Calculated properties

| Crystal | Symmetry | Theory | Result |
|---|---|---|---|
| zinc-blende GaSb | F-43m, #216 | PET-OMAD-S (machine-learned potential) | volume of the conventional unit cell (8 atoms) 228.1 Å³ |
| MgCoGe | P4/nmm | r²SCAN | cell volume V 90.94 Å³; number of atoms in the cell 6 |
| Ag2HgSiSe4 | Pmn2_1, #31 | r²SCAN | cell volume V 413.0 Å³; number of formula units Z 2 |
| ordered Sc0.5Al0.5N | Pmmn, #59 | BLYP | conventional cell volume (8 atoms) 82.48 Å³ |
| Ti2ZrRuN4 | P-6m2, #187 | SevenNet-l3i5 (machine-learned potential) | conventional cell volume (8 atoms) 85.26 Å³ |
| Te2MoO9 | Cmmm, #65 | PBE | volume of the conventional unit cell 359.0 Å³; number of formula units Z 2 |
| WMoSe4 | Cm, #8 | vdW-DF-cx | cell volume V 241.9 Å³; number of formula units Z 2 |
| RbCuCl3 | Pbcn | PBE | cell volume 570.2 Å³; number of formula units Z 4; volume per atom 28.51 Å³ |
| Al4GaAs3Sb2 | R3m | PBE | conventional cell volume (hexagonal axes, 30 atoms) 784.6 Å³ |
| V5W2 | R-3m, #166 | PBEsol | cell volume V (hexagonal axes, Z = 3) 287.6 Å³ |
| BiCdSbO6 | P312 | r2SCAN+rVV10 | volume of the conventional unit cell 119.6 Å³; number of atoms in the cell 9 |
| CsNaCdSe2 | I-4m2, #119 | SCAN+rVV10 | unit cell volume (Z = 2) 300.6 Å³ |
| Fe6Al2GaB6 | C2/m, #12 | PBEsol | unit cell volume 267.7 Å³; number of atoms in the cell 30 |
| ScF3 | Pm-3m, #221 | PBE0 | volume of the unit cell 65.56 Å³; number of formula units Z 1; volume per atom 16.39 Å³ |
| LaY4P5 | Immm, #71 | r2SCAN+SOC | cell volume (Z = 2) 479.0 Å³ |
| CuTaS3 | P21/m | r2SCAN+rVV10 | cell volume 201.0 Å³; number of atoms in the cell 10 |
| CuMgO2 | Pmma, #51 | r2SCAN+U | unit cell volume (Z = 2) 75.68 Å³ |
| SrSn2S3 | P-3m1 | r²SCAN | cell volume (6 atoms) 155.5 Å³ |
| La3EuIr2Si6 | P6/mmm | r²SCAN | cell volume (Z = 1) 258.7 Å³ |
| ordered Hg0.5Zn0.5Se0.75Te0.25 | C2, #5 | vdW-DF | unit-cell volume (16 atoms) 487.3 Å³; volume per atom 30.46 Å³ |
| fluorite-type CoSi2 | Fm-3m | LDA | unit cell volume (12 atoms) 147.7 Å³ |
| ScFe6Sn2Ge2 | R-3m, #166 | r²SCAN | volume of the conventional unit cell (hexagonal axes, Z = 3) 498.6 Å³; volume per atom 15.11 Å³ |
| Lu5Ni2Sb | I4/mcm, #140 | r²SCAN | volume of the unit cell 715.8 Å³; number of formula units Z 4 |
| Mg2Cu3Si | R-3m | r²SCAN | unit cell volume (hexagonal axes) 251.3 Å³; number of atoms in the cell 18 |